Mo2KSbO8 in P-1 | r²SCAN | single-crystal elastic constant C24 3.8 GPa | single-crystal elastic constant C25 -2.0 GPa | single-crystal elastic constant C26 0.9 GPa | single-crystal elastic constant C34 -3.0 GPa | single-crystal elastic constant C35 -4.2 GPa | single-crystal elastic constant C36 -3.6 GPa
MnTiZr in Imma | r²SCAN | single-crystal elastic constant C44 50.9 GPa | single-crystal elastic constant C55 45.9 GPa | single-crystal elastic constant C66 42.0 GPa